First-principles data

Task: estimate the r²SCAN+rVV10 result for I4<sub>1</sub>/amd Sn(100) on P6/mmm LaGa<sub>2</sub>(10-11).
Answer: ideal work of separation 1.58 J/m², closest atomic contact across the interface 2.79 Å and contact potential difference (CPD) 0.444 eV

Q: What does GLLB-SC give for Cd<sub>3</sub>HgSe<sub>2</sub>Te<sub>2</sub> (Cmm2)?
A: The electron effective mass is 0.05 m_0.

Q: What does r²SCAN+U ΔSCF, scaled to measurement give for La<sub>2</sub>Al<sub>4</sub>O<sub>9</sub> (lanthanum aluminum oxide) (Pbam)?
A: The estimated lowest 4f→5d absorption energy of Ce³⁺ is 2.62 eV.

Task: estimate the rVV10 result for Ga<sub>2</sub>SSe (R3m) (uniaxial strain ∥ [1-100]: +0.5%).
Answer: average volume per atom 24.0 A^3/atom

Q: What does r²SCAN with HSE06 band edges give for interstitial H in Cu2MgSiSe4 (Pmn21)?
A: The (+/-) CTL above the VBM is 0.85 eV and the (+/-) CTL below the CBM is 1.25 eV.

Q: What does r²SCAN give for Co2Rh3Pt3 (Pmmm)?
A: The total magnetic moment per atom is 0.83 μB per atom.

Q: What does r²SCAN+U give for YCrSbO6 (P-31c)?
A: The total magnetic moment per atom is 0.22 μB per atom.

Task: estimate the rev-vdW-DF2 result for an isolated sheet of MoReS<sub>4</sub> (molybdenum rhenium sulfide) (Pc) (thickness 1 layer).
Answer: cleaving energy 0.40 J/m²

Q: What does r²SCAN give for intermetallic Mg<sub>5</sub>Cu<sub>2</sub>Ga<sub>5</sub> (C2/m)?
A: The Cu 3d partial density of states at the Fermi level per eV per Cu atom is 0.088, the Ga 4s partial density of states at the Fermi level per eV per Ga atom is 0.073 and the Ga 4p partial density of states at the Fermi level per eV per Ga atom is 0.46.

Q: What does r²SCAN give for RbSrRu2O8 (C2/m)?
A: The occupation n_4p per Rb atom is 6.0, the barycentre of the filled part of the Rb 4p band referenced to the Fermi energy is -10.16 eV, the occupation n_4d per Ru atom is 5.3, the barycentre of the filled part of the Ru 4d band referenced to the Fermi energy is -6.50 eV, the occupation n_2p per O atom is 4.8 and the barycentre of the filled part of the O 2p band referenced to the Fermi energy is -4.08 eV.

Q: What does r²SCAN give for intermetallic Sc<sub>2</sub>RhCu (Pmma)?
A: The occupation n_3d per Sc atom is 1.9, the barycentre of the filled part of the Sc 3d band referenced to the Fermi energy is -2.25 eV, the occupation n_4d per Rh atom is 8.4, the barycentre of the filled part of the Rh 4d band referenced to the Fermi energy is -2.84 eV, the occupation n_3d per Cu atom is 9.7 and the barycentre of the filled part of the Cu 3d band referenced to the Fermi energy is -3.35 eV.

Task: estimate the r²SCAN result for K2PtS2 (Immm).
Answer: calculated E<sub>g</sub>^dir (with SOC) 2.05 eV

Task: estimate the r²SCAN result for CaO<sub>6</sub>PtSb (P-31c).
Answer: average partial charge on calcium by Bader partitioning 1.67 e, average partial charge on platinum by Bader partitioning 1.81 e, average partial charge on antimony by Bader partitioning 3.00 e and average partial charge on oxygen by Bader partitioning -1.08 e

Q: What does N12 give for the point defect P<sub>O</sub> (2-fold site) in SrV<sub>3</sub>O<sub>7</sub> (strontium vanadium oxide) (Pmmn) (1 in every 28 substituted) (remark: doubtful: it includes the strain energy of another functional's geometry)?
A: The energy of substitution is 5.04 eV.

Task: estimate the r²SCAN result for La2RhAg (R3m).
Answer: formation energy -0.50 eV atom⁻¹

Task: estimate the r²SCAN result for Pa2W3Si4 (P21/c).
Answer: average volume per atom 16.9 A^3/atom

Task: estimate the r²SCAN result for RbGdO<sub>2</sub> (rubidium gadolinium oxide) (R-3m) (temperature: 600 K).
Answer: lattice contribution to the thermal conductivity parallel to a 3.8 W m⁻¹ K⁻¹, κ<sub>ph</sub> ∥ b 3.8 W m⁻¹ K⁻¹ and c-axis phonon thermal conductivity k<sub>ph</sub> 1.8 W m⁻¹ K⁻¹

Task: estimate the r²SCAN result for LaPd<sub>6</sub>As<sub>4</sub> (lanthanum palladium arsenide) (P-6m2) (remark: metallic, and in good metals electrons carry most of the heat).
Answer: bulk/shear modulus ratio 4.74, v<sub>l</sub> 4.26 km/s, transverse wave speed c<sub>T</sub> 1.73 km/s, average acoustic velocity 1.96 km/s, T<sub>D</sub> 225 K and glass limit of κ<sub>lat</sub> 0.64 W m⁻¹ K⁻¹

Task: estimate the r²SCAN with HSE06 band edges result for the point defect N<sub>O</sub> in B<sub>2</sub>CsO<sub>6</sub>Ta (Pmn2<sub>1</sub>) (Wyckoff position 2a (0, 0.48, 0.74)).
Answer: (+/0) CTL above the VBM 0.75 eV, (+/0) CTL below the CBM 4.18 eV, (0/-) CTL above the VBM 2.48 eV and (0/-) CTL below the CBM 2.45 eV

Q: What does GGA-PBEsol give for K<sub>2</sub>TaNbO<sub>6</sub> (potassium tantalum niobium oxide) (Fm-3m)?
A: The Voigt–Reuss–Hill shear modulus is 123.9 GPa, the Hill-averaged Young's modulus is 307.0 GPa, the mixing energy relative to KTaO<sub>3</sub> and KNbO<sub>3</sub> in the Pm-3m structure is 0.371 meV/atom, the polycrystalline Poisson's ratio ν (Hill average) is 0.239, the aggregate compressional wave velocity V<sub>P</sub> is 7.836 km/s and the v<sub>t</sub> (polycrystal) is 4.592 km/s.

Task: estimate the r²SCAN result for intermetallic Hf<sub>2</sub>MnIr (P4/mmm).
Answer: Fermi-level density of states 0.28 per eV per atom

Q: What does SevenNet-l3i5 (machine-learned potential) give for intermetallic TaCoNi (Imma) (remark: doubtful: the cell and its end members may not have kept one structure)?
A: The mixing energy relative to TaCo<sub>2</sub> and TaNi<sub>2</sub> in the Fd-3m structure is -12.87 meV/atom.

Q: What does HSE give for Rb<sub>2</sub>STe<sub>2</sub>Zn<sub>2</sub> (C2/m)?
A: The calculated energy band gap is 2.41 eV.

Q: What does HSE give for MoO(PO4) (Pnma)?
A: The magnitude of the largest Mo magnetic moment within atomic spheres is 0.42 μB.